Computed values

ScCuGe (F-43m) was studied in r²SCAN, where its total spin moment per formula unit equals 0.00 μB. Within r²SCAN, Co1 N1 Zr3 (Cmcm) is found to have a magnetic moment of 0.78 μB per formula unit. Within PBEsol+SOC, Co3 Nb1 S4 (P-43m) (remark: not the ground state) is found to have a magnetic moment of 5.97 μB/formula unit. F5 O1 Sn2 (C2/m) was studied in r²SCAN, where its magnetic moment equals 0.00 μB per formula unit. Co1 O1 Te1 (P4/nmm) was studied in HSE12s (remark: another spin order may be lower), where its magnetic moment equals 2.99 μB/formula unit. Within r²SCAN, Co3 Ga2 (P4/mmm) (remark: the magnetic order is undecided) is found to have a total magnetic moment per formula unit of 2.42 μB. LaCoS (F-43m) was studied in r²SCAN, where its net magnetic moment equals 0.00 μB per formula unit. Within r²SCAN, Cs1 Nb5 O13 (C2/m) is found to have a net magnetic moment of 0.00 μB per formula unit. Within r²SCAN+rVV10, HfRuSb (F-43m) is found to have a magnetic moment of 0.00 μB/formula unit. Be2 F8 Na1 Tl3 (P-3m1) was studied in HSE06, where its net moment equals 0.00 μB per formula unit. Within r²SCAN, BiScO4 (P2/c) is found to have a magnetic moment per formula unit of 0.00 μB. Within r²SCAN, Al3 Cu1 Ni12 (P4/mmm) is found to have a total magnetic moment of 4.75 μB/formula unit. Ba2 Fe1 O5 Sc1 (P2_1/m) was studied in r²SCAN+U, where its net magnetic moment per formula unit equals 0.00 μB. Within r²SCAN, Au1 Pt3 (Pm-3m) is found to have a total spin moment of 0.00 μB/formula unit. Ag3 Gd1 Li6 (C2/m) was studied in r²SCAN, where its total spin moment equals 0.00 μB per formula unit. Within PBEsol, Co1 Nd1 Si3 (I4mm) (remark: other calculations of this phase find no net moment) is found to have a magnetic moment per formula unit of 3.25 μB. Within r²SCAN+rVV10, Al3 In1 P4 (R3m) is found to have a net magnetic moment of 0.00 μB per formula unit. Within r²SCAN, Ho1 Li2 Si2 (I4/mmm) (remark: 4f moments left out) is found to have a net moment per formula unit of 0.00 μB. Within r²SCAN, Fe1 Mn3 Si4 (R3) is found to have a net magnetic moment of 7.23 μB per formula unit. C4 Cr1 Ti2 Zr1 (C2/m) was studied in LDA (remark: another spin order may be lower), where its total spin moment equals 0.74 μB/formula unit. Be4ON2 (R3m) was studied in r²SCAN+rVV10, where its magnetic moment equals 0.00 μB per formula unit. Within r²SCAN, Ag6 Mg1 Sn1 (Pmm2) is found to have a magnetic moment of 0.00 μB/formula unit. Cu2SiS3 (Imm2) was studied in r²SCAN, where its magnetic moment per formula unit equals 0.00 μB. Na3 O8 V3 (P-3m1) was studied in r²SCAN, where its net magnetic moment equals 0.00 μB per formula unit. dilead silicate (C2) was studied in r²SCAN, where its magnetic moment equals 0.00 μB/formula unit. Br3 I3 La1 Li3 (P1) was studied in r²SCAN+rVV10, where its total spin moment equals 0.00 μB/formula unit. S5 Te3 V3 Zr1 (P3m1) was studied in r²SCAN+D3(BJ) (remark: another spin order may be lower), where its magnetic moment equals 3.44 μB per formula unit. Within r²SCAN, Ca3 O2 (Cmcm) (remark: the magnetic order is undecided) is found to have a magnetic moment per formula unit of 0.1 μB. Within r²SCAN, Sr2CaNpO6 (P21/c) is found to have a total spin moment per formula unit of 1.0 μB. Within r²SCAN+rVV10, K3 S4 Ta1 (R3m) is found to have a total spin moment per formula unit of 0.00 μB. C2 La1 Li1 N4 (P2_1/m) was studied in r²SCAN, where its net moment equals 0.00 μB/formula unit. Within r²SCAN, N6 Ti3 W1 (Fdd2) is found to have a magnetic moment of 0.00 μB/formula unit.